compound; space group; system; theory; remark; result; experiment
ZnGePAs; Cm, no. 8; -; MACE-MPA-0 (machine-learned potential); -; cell volume per atom 22 A^3/atom; -
CsMn2Br6; C2/m, no. 12; -; r2SCAN+U+rVV10; -; Mn magnetic moment 4.32 μ_B; -
Ta2W2O11; C2, no. 5; -; r²SCAN; -; B 77.6 GPa; -
tetragonal As2O5; -; -; r²SCAN; -; "hull distance 0.0 meV/atom; cohesive energy 4.06 eV atom⁻¹; ρ 4.44 g cm⁻³"; "As2O5 (P212121): cohesive energy 4.0329 eV per atom (0 K); As2O5 (phase not stated): density 4.32 g/cm³ (described as amorphous powder)"
CaSc2TiO6; R3; Tm on Ca's site; r2SCAN with HSE06 band edges; "further charges may be stable; 4f levels left out"; "(+1/0) CTL above the VBM 4.11 eV; (+1/0) CTL below the CBM 1.10 eV"; -
4H-SiC covered by amorphous Si0.8Sm0.2O1.9; -; -; r2SCAN with hybrid band edges; "a learned potential made the glass; this method failed a lab check: barrier for electrons; 4f levels left out"; electron barrier height 2.348 eV; -
amorphous Si36Al35Hf29 oxide; -; -; r2SCAN+rVV10; "a learned potential made the glass; this method failed its lab check; its conductivities tend to be low"; "κ_AF(300 K) 0.786 W/(m K); thermal diffusivity at 300 K 0.359 mm²/s"; -
TaBSe; R-3m; -; r2SCAN+rVV10; -; cell volume per atom 15 A^3/atom; -
BaPO3F; P21/c; -; r²SCAN; -; "pressure coefficient of the band gap dE_g/dP 86.9 meV/GPa; calculated volumetric deformation potential of the energy gap -4.69 eV; calculated rate of change of the minimum vertical gap with the natural logarithm of volume -4.63 eV; B 54.0 GPa"; -
vacancy-ordered double perovskite Cs2HfBr6; Fm-3m; on the lattice of Cs2HfCl6; HISS; -; lowest zone-centre optic mode frequency (negative when imaginary) 39.64 cm-1; -
ZrMo2 in contact with InAlAs2 (110); -; -; r2SCAN with HSE06 band edges; this method failed its lab check; "electron injection barrier 0.47 eV; hole injection barrier 0.89 eV"; -
ZnInGaTe4; I-4; -; HSE06 + spin-orbit coupling; -; intrinsic carrier conc. (T = 900 K) 3e+15 per cm³; -
Ni3Si; P63/mmc, no. 194; -; r²SCAN; metallic, and in good metals electrons carry most of the heat; "bulk modulus divided by modulus of rigidity 3.04; v_l 6.51 km s⁻¹; transverse speed of sound 3.11 km s⁻¹; average speed of sound 3.50 km s⁻¹; θ_D 477 K; minimum phonon thermal conductivity 1.5 W/(m K)"; -
ordered Mg0.5Zn0.5Ir; C2/m, no. 12; -; r²SCAN; -; "interband ε_2 at 3 eV 13; interband ε_2 at 5 eV 7.3"; -
MnCo2FeN; P4/mmm, no. 123; -; r2SCAN+rVV10; -; cell volume per atom 11 A^3/atom; -
Sc2RhIn; P4/mmm, no. 123; -; r²SCAN; -; "plasma frequency 4.12 eV; root-mean-square Fermi velocity 4.46 ×10⁵ m/s; bulk resistivity × electron mean free path 14.4 ×10⁻¹⁶ Ω m²; minimum plasma frequency 4.11 eV; maximum plasma energy ħω_p 4.14 eV; figure of merit ρλ along the optimal transport axis 13.6 ×10⁻¹⁶ Ω m²"; -